Simulation summary

## cooperite (PtS), -1% uniaxial strain along [100]
PBEsol0+SOC results
energy relative to the unstrained cell: 0.969 meV/atom
uniaxial stress, positive in tension: -1.725 GPa

## baddeleyite-type NbNO (P21/c), +1.5% biaxial strain in the (010) plane, other dimensions held
DFT-PBEsol results
energy relative to the unstrained cell: 8.417 meV/atom
mean in-plane stress, positive in tension: 8.221 GPa

## Sc3GaN4 (Cmmm), -0.5% biaxial strain in the (010) plane
PET-OMAD-S (machine-learned potential) results
energy relative to the unstrained cell: 0.685 meV/atom
mean in-plane stress, positive in tension: -2.005 GPa

## ZnSnSCl2 (Cmcm), -1.6% uniaxial strain along [001]
r2SCAN+rVV10 results
energy relative to the unstrained cell: 0.858 meV/atom
uniaxial stress, positive in tension: -0.641 GPa

## Ag2CdSiS4 (Pmn21), +0.8% biaxial strain in the (010) plane
DFT (r2SCAN) results
energy relative to the unstrained cell: 0.648 meV/atom
mean in-plane stress, positive in tension: 0.583 GPa

## AlGa3AsSb3 (P3m1), -1% biaxial strain in the (0001) plane
PET-OMat-S (machine-learned potential) results
energy relative to the unstrained cell: 2.109 meV/atom
mean in-plane stress, positive in tension: -1.188 GPa

## InGa2N3 (P3m1), +1.2% biaxial strain in the (0001) plane
DFT-PBEsol results
energy relative to the unstrained cell: 3.375 meV/atom
mean in-plane stress, positive in tension: 3.983 GPa

## Lu4CuIn3 (P4/mmm), +2.4% biaxial strain in the (001) plane, other dimensions held
PET-MAD-S 1.6 (machine-learned potential) results
energy relative to the unstrained cell: 12.48 meV/atom
mean in-plane stress, positive in tension: 3.433 GPa